Calculated properties

crystal & symmetry & theory & E above hull [meV/atom] & E$_{coh}$ [eV per atom] & density of states at the Fermi level [per eV per atom] & band value of the electronic specific heat coefficient [mJ/(mol K²)] & crystal density [g/cm³] \\
\hline
Zr4Co3Al16 & P4/mmm & r2SCAN & 49 & 4.57 & 0.34 & 18.4 & 4.37 \\